First-principles data

HISS gives AgLa2Y [I-4m2] (on the lattice of MgLa2Y) (remark: doubtful: the average over energy may be far from the value at the Fermi level itself, and can even change the other way) a N(E) within ~0.2 eV of EF of 1.428 states/eV per atom. HSE predicts that CoCuPbF6 [C2/c, no. 15] has a calculated smallest direct band-gap energy Eg,dir of 3.39 eV and a calculated E_gap with SO coupling of 3.38 eV. HSE06+BSE predicts that BaCaMo2O8 [I-4] has a ground-state direct-exciton binding energy of 1.828 eV, an energy of the first bright exciton of 3.844 eV, a power reflection coefficient at 589 nm of 11.80 % and an index of refraction at 589 nm of 2.047. r²SCAN+U predicts that NiMg30SrO32 [P4/mmm, no. 123] has a thermal-conductivity-weighted median phonon mean free path Λ50 at room temperature (Boltzmann transport, r2SCAN with Hubbard U) of 140.7 nm and a four-phonon scattering fraction for heat-carrying modes at room temperature from the Boltzmann transport equation with r2SCAN+U of 3.4 %. HSE gives RbK2Mn2F7 [I4/mmm] an electronic contribution to the dielectric constant of 2.11, a refractive index of 1.45, an optical birefringence of 0.007, an optical reflectivity at photon energies below Eg of 0.034 and an electronic polarizability of 12.4 Å³ per formula unit. r²SCAN+U+rVV10 gives CoZrBr6 [C2/c] an electron effective mass of 8.30 m_e. r²SCAN predicts that Fe5Nb4Ge3 [Amm2, no. 38] (remark: the magnetic order is undecided) has a total magnetic moment per atom of 0.2 Bohr magnetons per atom. r²SCAN predicts that Ba3Ge2Si2 [C2/m, no. 12] has a bare conduction-electron plasma energy Ep of 2.26 eV, a minimum principal-axis bare plasma energy ħω_p,min of 1.34 eV, an energy of the lowest plasmon mode of 10.94 eV, a solar absorptance αs (opaque) of 56 %, a luminous transmittance of a 10 nm thick film of 42 % and a width of the hyperbolic region of 0.00 eV.